Simulation summary

DFT (r2SCAN) gives the (0001) surface plane of palmierite-type Ba3Nb2O8 a surface energy per unit area of 0.71 J/m2. rev-vdW-DF2 gives the (110) surface plane of Y5Ir4In intermetallic (P4/mmm, no. 123) (9.4 Å thick film) (remark: doubtful: it includes the strain energy of another functional's geometry) a surface energy per unit area of 1.41 J/m2. DFT-PBEsol gives the (110) surface plane of gallium tin telluride (Ga2SnTe) (I-42d, no. 122) (6.5 Å thick film) a surface energy per unit area of 0.50 J/m2. DFT (r2SCAN) predicts that the (100) surface of MoCo (P4/mmm) has a surface energy per unit area of 3.17 J/m2. DFT-PBEsol predicts that the (112) surface plane of tantalum cobalt silicide (TaCoSi) (Pnma, no. 62) (ISPIN = 1) has a surface energy per unit area of 2.89 J/m2. DFT (r2SCAN) gives the (2-1-16) surface plane of AlB2LuO6 (R-3, no. 148) a surface energy per unit area of 1.16 J/m2. r2SCAN+rVV10 predicts that the (110) surface plane of thallium mercury tin selenide (Tl2HgSnSe4) (I-42m, no. 121) (outermost layer half a plane of Tl, subsurface Se) has a surface energy per unit area of 0.31 J/m2. DFT (r2SCAN) gives the (001) surface of Ca3Hf5C5O3 (P4/mmm) a surface energy per unit area of 0.64 J/m2.